Computed values

Task: estimate the DFT (PBE) result for monoclinic W2GeSiO8 (space group C2/m).
Answer: unit cell volume 242.3 Å³ and number of formula units Z 2

Task: estimate the SevenNet-l3i5 (machine-learned potential) result for eta carbide (Fe2C).
Answer: unit cell volume 57.04 Å³ and number of formula units Z 2

Q: What does r2SCAN meta-GGA give for tetragonal NbCs2Br4I2 (space group I4/mmm)?
A: The unit-cell volume (18 atoms) is 696.8 Å³.

Task: estimate the r2SCAN meta-GGA result for rhombohedral OsCuO3 (space group R-3).
Answer: unit-cell volume (hexagonal axes, 30 atoms) 327.9 Å³ and volume per atom 10.93 Å³

Task: estimate the r2SCAN+rVV10 result for TiV2S4Se2 (space group P-3m1).
Answer: unit cell volume (Z = 1) 172.7 Å³

Task: estimate the r2SCAN+rVV10 result for rhombohedral YBr3 (space group R-3).
Answer: unit cell volume (hexagonal axes) 820.8 Å³ and number of formula units Z 6

Task: estimate the PET-OMat-S (machine-learned potential) result for cubic BiNa2Cs (space group Fm-3m).
Answer: unit cell volume (16 atoms) 572.7 Å³

Task: estimate the DFT (PBEsol) result for RbKAu2C4 (space group I4/mmm).
Answer: unit cell volume 392.8 Å³ and number of formula units Z 2

Q: What does SevenNet-l3i5 (machine-learned potential) give for Zn2HfSnO6 (space group R3)?
A: The volume of the conventional unit cell (hexagonal axes) is 354.7 Å³ and the number of formula units Z is 3.

Q: What does rev-vdW-DF2 give for tetragonal CdY2La (space group P4/mmm)?
A: The unit cell volume (4 atoms) is 121.1 Å³.

Task: estimate the r2SCAN meta-GGA result for monoclinic TiNaOF3 (space group Cc).
Answer: conventional cell volume (48 atoms) 632.2 Å³

Q: What does DFT (PBE) give for Lu2MnCrC4 (space group Pmmn)?
A: The unit cell volume (Z = 2) is 180.2 Å³.

Task: estimate the r2SCAN+rVV10 result for monoclinic PaCaCs2Se4 (space group P2/m).
Answer: cell volume V (Z = 1) 267.0 Å³

Task: estimate the Stillinger-Weber (force field) result for Zn4SSe2Te (space group R3m).
Answer: cell volume (hexagonal axes) 568.6 Å³ and number of formula units Z 3

Task: estimate the GFN1-xTB (tight binding) result for 3R-WS2 (space group R3m) (remark: doubtful: it relaxed to a cell whose proportions differ from the given one's by over 8%).
Answer: volume of the conventional unit cell (hexagonal axes) 152.5 Å³ and number of atoms in the cell 9

Q: What does DFT (PBEsol) give for rhombohedral MgPd (space group R-3m)?
A: The volume of the conventional unit cell (hexagonal axes) is 96.36 Å³ and the number of formula units Z is 3.